r²SCAN+rVV10 gives amorphous Al–Zr–Ti–O (22.6 at.% Al, 9.3 at.% Zr, 5.2 at.% Ti and 62.9 at.% O) (remark: a learned potential made the glass) a vibrational entropy S_vib at 300 K of 1.82 k_B per atom and a zero point energy EZP of 82.5 meV per atom.
DFT-r2SCAN predicts that Zn3In4 intermetallic (P6/mmm, no. 191) has an E_above_hull of 76 meV per atom, a cohesion energy of 1.93 eV per atom, a N(EF) of 0.34 per eV per atom, an unenhanced Sommerfeld coefficient γ of 5.60 mJ/(mol K²) and a ρ of 7.23 g/cc.